Simulation summary

## Al5Si (Cmmm)
DFT-r2SCAN results
mean Bader charge (Al): 0.33 e
mean Bader charge (Si): -1.66 e